DFT results

SrBiFeNbO6 (space group R3), (0001) plane strained biaxially by -1.5%; DFT-HSE06; theoretical energy band gap: 2.30 eV
PbMg3TeSSe2 (space group Cm); DFT-r2SCAN; conduction-band effective mass: 0.60 m_0
SrYB2O6 (space group R-3); DFT-PBEsol; formation enthalpy: -2.77 eV per atom
NaGdSe2 (space group R-3m), T = 600 K; r²SCAN+rVV10; median group velocity of heat-carrying phonons along the direction of lowest thermal conductivity: 1.1 km/s; median lifetime of heat-carrying phonons along the direction of lowest thermal conductivity: 5.7 ps
RbAtF (space group I4/mmm); r²SCAN shifted to the HSE06 gap + spin-orbit coupling; theoretical absorption onset energy minus bandgap: 0.53 eV; direct absorption onset at α = 10 μm⁻¹: 3.20 eV; direct contribution to the absorption coefficient at 589 nm: 2.6 per μm; ideal solar cell efficiency η (thickness L = 0.5 μm, direct absorption): 23.2 %
CuInI4 (space group I-4); r²SCAN+rVV10; conduction-band effective mass: 0.47 m_0
CaSc2Cu9 (space group C2/m), neutral Sc-on-Cu antisite (site 3 of 3), 36-atom cell; HSEsol (remark: doubtful: the k-mesh, or the interpolation on it, may be too coarse); D(E) averaged from about 0.4 eV below to about 0.4 eV above EF: 0.469 states/eV per atom
C2H5Cu2N5O5S (space group P21/c); r²SCAN+rVV10; energy above the convex hull: 139 meV/atom; cohesive energy (E_coh): 4.43 eV per atom; theoretical density: 2.99 g cm⁻³
K3Ho(PO4)2 (space group P21/m), (001) surface, ending in O over K, from the bulk band edges; DFT-HSE06 (remark: 4f levels left out); E_vac − E_CBM: -1.57 eV
CsAgScCl5 (space group C2/c); r²SCAN+rVV10; formation enthalpy: -2.01 eV per atom
KHBr2 (space group R-3m), uniaxially strained by -3.6% along [1-100]; rSCAN; theoretical energy band gap: 5.13 eV
GaAsO4 (space group I41md), at 300 K; DFT-r2SCAN; frequency ω at which the normalized cumulative κL of 100 nm grains reaches 50%: 136 cm⁻¹; frequency ω at which the normalized cumulative κL of 100 nm grains reaches 90%: 312 cm⁻¹
Y2CoGa3 (space group Cm); DFT-r2SCAN; distance between the nearest cobalt and gallium atoms: 2.47 Å; NN Ga–Ga separation: 2.61 Å; distance between the nearest yttrium and cobalt atoms: 2.94 Å
Na7PaS6 (space group R3); DFT-r2SCAN; formation enthalpy: -1.47 eV per atom
BaSr2CaSb2O (space group I4mm); r²SCAN+rVV10 shifted to the HSE06 gap; theoretical absorption onset energy minus bandgap: 0.02 eV; direct absorption onset at α = 10 μm⁻¹: 2.47 eV; direct contribution to the absorption coefficient at 589 nm: 5.0 per μm; ideal solar cell efficiency η (thickness L = 0.5 μm, direct absorption): 31.0 %
AgCo2F12 (space group P-1); r²SCAN+U+rVV10; exfoliation energy per unit area: 17.9 meV/Å²; layer exfoliation energy (ΔE_exf): 26 meV/atom; monolayer ionization potential: 10.28 eV; E_vac − E_CBM (monolayer): 9.48 eV